DFT results

We ran PBEsol+DMFT on a Fe₉Ge(010) slab (space group C2/m, #12) (film thickness 4.0 Å) and found that its calculated electronic band gap is 0.0 eV. When the (10-12) surface of Lu3Sb2Se (space group P-3m1) is calculated with r²SCAN, the work function Φ is 3.3 eV. When CrVO4-type indium vanadate is calculated with HSE, the magnetic moment is 0.0 Bohr magnetons per atom. When CaZn2In (space group Fm-3m) is calculated with r²SCAN, the lightness in the CIE L*a*b* color space is 89, the CIELAB a* is -1, the yellowness (b*) is 11 and the CIELAB chroma C* is 11. When the 119Sn Mössbauer resonance in SnAl₂Au₄ (space group R3̄m, #166) is calculated with r²SCAN, the tin isomer shift referenced to SnO₂ or CaSnO₃ is 2.37 mm/s. We ran r2SCAN+rVV10 on the 155Gd Mössbauer spectrum of GdTlPo2 (space group R-3m) and found that its Gd Mössbauer isomer shift with respect to a source in SmPd₃ is 0.54 mm/s, its signed quadrupole coupling constant (QCC) of Gd is -0.32 mm/s, its main component V_zz of the EFG tensor at Gd is -0.72 ×10²¹ V/m² and its EFG asymmetry parameter η at the Gd site is 0.17. When the In₀.₁₈₇₅Al₀.₈₁₂₅As₀.₆₂₅Sb₀.₃₇₅/In₀.₅Al₀.₅As₀.₇₅Sb₀.₂₅ heterojunction (substrate: InP(110)) is calculated with HSE06 with spin–orbit coupling, the conduction band discontinuity ΔE_c (positive if higher in In₀.₅Al₀.₅As₀.₇₅Sb₀.₂₅) is -0.302 eV, the valence band discontinuity ΔE_v (positive if higher in In₀.₁₈₇₅Al₀.₈₁₂₅As₀.₆₂₅Sb₀.₃₇₅) is -0.104 eV, the calculated bandgap of In₀.₁₈₇₅Al₀.₈₁₂₅As₀.₆₂₅Sb₀.₃₇₅ is 1.545 eV and the calculated bandgap of In₀.₅Al₀.₅As₀.₇₅Sb₀.₂₅ is 1.139 eV. We ran r2SCAN+SOC on an atomically thin sheet of PdPtSe₄ (space group C2/m, #12) (number of layers: 2) and found that its average DOS within approximately ±0.2 eV of the Fermi level is 0.216 states/eV per atom. When Pd₅Ni₂Te (space group C2/m, #12) (double counting: fixed, bands: pbesol, kelvin: 600) is calculated with PBEsol+DMFT at 600 K with a fixed double counting, paramagnetic, the energy gap from paramagnetic DMFT is 0.0 eV, the DMFT mass enhancement 1/Z is 2.70, the electronic specific heat coefficient γ per formula unit from dynamical mean-field theory is 70.5 mJ/(mol K²), the maximum persistent local magnetic moment along one axis in the paramagnetic state (DMFT) is 0.73 Bohr magnetons and the largest equal-time local moment along one axis in DMFT is 1.06 Bohr magnetons. When NiY₁₅Se₁₆S₁₆ (space group P1, #1) is calculated with r²SCAN, the volumetric mass density is 4.48 g cm⁻³, the formation energy with respect to competing phases is 37 meV per atom and the atomization energy per atom is 5.03 eV atom⁻¹. We ran r²SCAN on MnZn₄Se₅ (space group Cm, #8) (T/K = 300) and found that its 50% quantile of the κ_L-weighted phonon frequency distribution for a 100 nm grain size is 60 cm^-1 and its 90% quantile of the κ_L-weighted phonon frequency distribution for a 100 nm grain size is 125 cm^-1. We ran r2SCAN+rVV10 on Au₂RbCs₃Sb₂ (space group Pm, #6) and found that its conduction-band effective mass is 0.52 m_0. We ran SOGGA on Ge₂In₂S₅ (space group P3̄m1, #164) and found that its average DOS within approximately ±0.2 eV of the Fermi level is 0.192 states/eV per atom. When Sc₄As₃S (space group Cmmm, #65) is calculated with GGA-PBEsol, the room-temperature resistivity is 17 micro-ohm cm. We ran r²SCAN on MoRhPt2 (space group I-4m2) and found that its compression modulus is 292 GPa. When amorphous Ag25Ge9Te66 is calculated with r2SCAN+rVV10 (remark: a learned potential made the glass; this method failed its lab check; its conductivities tend to be low), the k_AF (T = 600 K) is 0.171 W m-1 K-1.